Calculated properties

1. ordered SrBr1.5Cl0.5 in #115: GGA-PBEsol mean clamped-ion dielectric constant 3.329, αV/3 (300 K) 25.47 ×10⁻⁶ K⁻¹, macroscopic Grüneisen parameter at 300 K 1.956, CP(T = 300 K) 76.50 J/(mol K), absolute entropy at 298.15 K 135.03 J/(mol K), mean long-wavelength refractive index 1.825